First-principles data

Within r2SCAN+rVV10 shifted to the HSE06 gap, TlGeON in Pca2_1, #29 is found to have a refractive index in the long-wavelength limit of 2.33, a high-frequency dielectric constant of 5.44, a 589 nm refractive index of 2.46, a zero-frequency electronic birefringence Δn(0) of 0.053, an optical anisotropy Δn (589 nm) of 0.063 and a V-number of 13.

Within r2SCAN shifted to the HSE06 gap, PbLu2F8 in C2/m, #12 is found to have a refractive index in the long-wavelength limit of 1.68, a high-frequency dielectric constant of 2.81, a 589 nm refractive index of 1.69, a zero-frequency electronic birefringence Δn(0) of 0.021, an optical anisotropy Δn (589 nm) of 0.022 and a V-number of 66.

Within r2SCAN+rVV10 shifted to the HSE06 gap, Zr3IBr7 in P3m1 is found to have a refractive index in the long-wavelength limit of 2.36, a high-frequency dielectric constant of 5.56, a 589 nm refractive index of 2.63, a zero-frequency electronic birefringence Δn(0) of 0.286, an optical anisotropy Δn (589 nm) of 0.238 and a threshold energy for direct absorption of 1 per micrometer of 1.57 eV.

Ba5Sb3F in I4/mcm was studied in r2SCAN+rVV10 shifted to the HSE06 gap, where its refractive index in the long-wavelength limit equals 2.97, its high-frequency dielectric constant equals 8.84, its 589 nm refractive index equals 3.47, its zero-frequency electronic birefringence Δn(0) equals 0.132, its optical anisotropy Δn (589 nm) equals 0.239 and its threshold energy for direct absorption of 1 per micrometer equals 1.31 eV.

CsK5Ru2O9 in Pnma, #62 was studied in r2SCAN shifted to the HSE06 gap, where its refractive index in the long-wavelength limit equals 1.87, its high-frequency dielectric constant equals 3.52, its 589 nm refractive index equals 2.03, its zero-frequency electronic birefringence Δn(0) equals 0.113, its optical anisotropy Δn (589 nm) equals 0.263 and its threshold energy for direct absorption of 1 per micrometer equals 2.07 eV.

C14H26CdN2O14S2 in P-1 was studied in r2SCAN+rVV10 shifted to the HSE06 gap, where its refractive index in the long-wavelength limit equals 1.74, its high-frequency dielectric constant equals 3.03, its 589 nm refractive index equals 1.81, its zero-frequency electronic birefringence Δn(0) equals 0.398, its optical anisotropy Δn (589 nm) equals 0.521 and its V-number equals 12.

Within r2SCAN+U+rVV10 shifted to the HSE06 gap, TlBiMnBr6 in P-31c, #163 is found to have a refractive index in the long-wavelength limit of 2.12, a high-frequency dielectric constant of 4.50, a 589 nm refractive index of 2.23, a zero-frequency electronic birefringence Δn(0) of 0.035, an optical anisotropy Δn (589 nm) of 0.042 and a V-number of 13.

Within r2SCAN shifted to the HSE06 gap, KNaGdNbO5 in P4/nmm, #129 is found to have a refractive index in the long-wavelength limit of 1.88, a high-frequency dielectric constant of 3.52, a 589 nm refractive index of 1.91, a zero-frequency electronic birefringence Δn(0) of 0.014, an optical anisotropy Δn (589 nm) of 0.017 and a V-number of 39.